Task: estimate the r2SCAN meta-GGA result for MoRh<sub>5</sub>Zn<sub>4</sub> (space group P4/mmm, #123).
Answer: avg. Bader vol. (Mo) 13.5 Å3, avg. Bader vol. (Rh) 16.0 Å3 and avg. Bader vol. (Zn) 10.4 Å3